Computed values

r2SCAN+rVV10 predicts that CsYbS2 (space group R-3m) has a mean atomic volume of 27.9 Å3/atom.